## Ni3InP5 (space group P4/mbm)
r²SCAN+rVV10 results
formation energy per atom: -0.13 eV per atom

## face-centered cubic rhodium, non-spin-polarized
r2SCAN results
formation energy per atom: 0.00 eV per atom